First-principles data

amorphous Y2O3, interstitial B by HSE06 hybrid DFT (remark: this method failed its lab check; a learned potential made the glass; the carrier often lies away from the defect) -> σ of ε(+3/+2) − E_VBM over sites 0.35 eV, σ of ε(+2/+1) − E_VBM over sites 0.67 eV
amorphous Si2N2O, Pd on Si's site by HSE06 hybrid DFT (remark: this method failed its lab check in oxides; a learned potential made the glass) -> σ of ε(-1/-2) − E_VBM over sites 0.45 eV
amorphous Al2HfO5, Ca_Al by HSE06 hybrid DFT (remark: this method failed its lab check; a learned potential made the glass) -> σ of ε(0/-1) − E_VBM over sites 0.12 eV